Computed values

compound & space group & method & result \\
\hline
ordered CdSe$_{0.8}$Te$_{0.2}$ & R3m & Stillinger-Weber (force field) & softest optical mode frequency at q = 0 (negative if unstable) 36.93 cm^-1 \\
ordered Sc$_2$Mg$_{0.5}$Zn$_{0.5}$ & P4/mmm & r2SCAN & modulus of rigidity (G) 36.4 GPa; Young's modulus E 90.4 GPa; transverse contraction ratio 0.24; density 3.32 g/cc; modulus of hydrostatic compression 58.6 GPa; A^U 1.9 \\